{"formula": "LiPbHoSe3", "sg": "No. 62", "xc": "r2SCAN+rVV10", "conventional cell volume (24 atoms) [Å³]": 583.7}